Computed values

HSE run on pyrite CoS2 finished: calculated energy gap for one spin direction = 3.02 eV
HSE run on Rb3Cu2MnBr8 (P-3m1) finished: calculated energy gap for one spin direction = 4.33 eV